Computed values

## hexagonal Zn2Mn3O8 in P63mc, at 600 K
r2SCAN+U results
frequency at which the normalised accumulated lattice thermal conductivity for 100 nm crystallites reaches 50%: 85 cm-1
frequency at which the normalised accumulated lattice thermal conductivity for 100 nm crystallites reaches 90%: 280 cm-1

## tetragonal Ba2Ca2P2O in I4/mmm, at 300 K
r2SCAN+rVV10 results
frequency at which the normalised accumulated lattice thermal conductivity for 100 nm crystallites reaches 50%: 68 cm-1
frequency at which the normalised accumulated lattice thermal conductivity for 100 nm crystallites reaches 90%: 277 cm-1

## tetragonal AgMgZn2Se4 in I-42m, at 300 K
r2SCAN+rVV10 results
frequency at which the normalised accumulated lattice thermal conductivity for 100 nm crystallites reaches 50%: 39 cm-1
frequency at which the normalised accumulated lattice thermal conductivity for 100 nm crystallites reaches 90%: 101 cm-1

## MgMnInO4 in P4122, at 600 K
r2SCAN+U results
frequency at which the normalised accumulated lattice thermal conductivity for 100 nm crystallites reaches 50%: 70 cm-1
frequency at which the normalised accumulated lattice thermal conductivity for 100 nm crystallites reaches 90%: 190 cm-1

## wurtzite AlSb in P63mc, at 300 K
r2SCAN+rVV10 results
frequency at which the normalised accumulated lattice thermal conductivity for 100 nm crystallites reaches 50%: 74 cm-1
frequency at which the normalised accumulated lattice thermal conductivity for 100 nm crystallites reaches 90%: 124 cm-1

## triclinic MnCrO3 in P-1, at 600 K
r2SCAN+U results
frequency at which the normalised accumulated lattice thermal conductivity for 100 nm crystallites reaches 50%: 128 cm-1
frequency at which the normalised accumulated lattice thermal conductivity for 100 nm crystallites reaches 90%: 301 cm-1

## monoclinic Ca2ZrSi4O12 in P21/m, at 300 K
r2SCAN results
frequency at which the normalised accumulated lattice thermal conductivity for 100 nm crystallites reaches 50%: 77 cm-1
frequency at which the normalised accumulated lattice thermal conductivity for 100 nm crystallites reaches 90%: 433 cm-1

## rhombohedral ScAl2CON in R-3m, at 300 K
r2SCAN results
frequency at which the normalised accumulated lattice thermal conductivity for 100 nm crystallites reaches 50%: 208 cm-1
frequency at which the normalised accumulated lattice thermal conductivity for 100 nm crystallites reaches 90%: 388 cm-1